Calculated properties

[r²SCAN] Th₂U₂N₇ [Fd3̄m, no. 227]: DOS at the Fermi level = 0.57 per eV per atom
[r2SCAN+rVV10] La₂NiTe [R3̄m, no. 166]: DOS at the Fermi level = 0.38 per eV per atom
[r2SCAN+U] Cu₆FeO₈ [Fm3̄m, no. 225]: DOS at the Fermi level = 0.010 per eV per atom
[r²SCAN] Zr₂Pd₂CuAgIn₂ [P4̄m2, no. 115]: DOS at the Fermi level = 0.37 per eV per atom
[r²SCAN] Ca₂NiPd₄Ge₃ [P4̄m2, no. 115]: DOS at the Fermi level = 0.62 per eV per atom
[r²SCAN] Au₅Ga₂Sb₂ [P1̄, no. 2]: DOS at the Fermi level = 0.35 per eV per atom
[r²SCAN] TaNbB₃ [Cmcm, no. 63]: DOS at the Fermi level = 0.26 per eV per atom
[r²SCAN] Mg₃PdAg [Cmcm, no. 63]: DOS at the Fermi level = 0.31 per eV per atom
[r²SCAN] YZn₃Al [I4mm, no. 107]: DOS at the Fermi level = 0.33 per eV per atom
[r²SCAN] Sr₃YB₂₄ [Pmmm, no. 47]: DOS at the Fermi level = 0.047 per eV per atom
[r²SCAN] VW₂Ir₉ [P4/mmm, no. 123]: DOS at the Fermi level = 0.55 per eV per atom
[r²SCAN] Sc₄InSnN [Cmcm, no. 63]: DOS at the Fermi level = 0.10 per eV per atom
[r²SCAN] Sc₆As₂Te₃S [C2/m, no. 12]: DOS at the Fermi level = 0.44 per eV per atom
[r²SCAN] ytterbium tetraboride [P4/mbm, no. 127]: DOS at the Fermi level = 0.47 per eV per atom
[r²SCAN] Cu₄Au₃Zn₂ [P1̄, no. 2]: DOS at the Fermi level = 0.27 per eV per atom
[r²SCAN] Ca₂PdPt₄Sn₃ [P4̄m2, no. 115]: DOS at the Fermi level = 0.35 per eV per atom
[r²SCAN] Co₂Rh₃Pt₃ [Pmmm, no. 47]: DOS at the Fermi level = 0.85 per eV per atom
[r²SCAN] Sr₃CaMg₂ [P4/mmm, no. 123]: DOS at the Fermi level = 1.04 per eV per atom
[r2SCAN+rVV10] SrRhPdBi₂ [P2₁/m, no. 11]: DOS at the Fermi level = 0.49 per eV per atom
[r²SCAN] La₃ScMg [C2/m, no. 12]: DOS at the Fermi level = 1.00 per eV per atom
[r²SCAN] Ca2Ir2In [C2/c]: DOS at the Fermi level = 0.58 per eV per atom
[r²SCAN] Hf₂Mn₃Ga [P6₃/mmc, no. 194]: DOS at the Fermi level = 0.74 per eV per atom
[r²SCAN] La₅Ni₂Sn [I4/mcm, no. 140]: DOS at the Fermi level = 0.87 per eV per atom
[r²SCAN] CrAs [P63/mmc]: DOS at the Fermi level = 0.32 per eV per atom